Crystal, Symmetry, Functional, Result
HfMnO₃, P6₃cm, r²SCAN+U, μ₀M (noncollinearity allowed) 0.00 T; stabilisation of the most favourable collinear or non-collinear magnetic structure with respect to FM 76 meV per magnetic atom
Mn₃P₂S₇, P3m1, r²SCAN+rVV10, μ₀M (noncollinearity allowed) 0.00 T; net magnetic moment per magnetic atom with unconstrained spin directions 0.00 μ_B